| formula | space group | theory | result |
|---|---|---|---|
| HfWN2 | P-6m2 | PBEsol | volume of the unit cell 42.58 Å³; number of atoms in the cell 4 |
| Al2AgAu2Mg | P-3m1 | EAM (force field) | volume of the unit cell (Z = 1) 108.4 Å³; volume per atom 18.07 Å³ |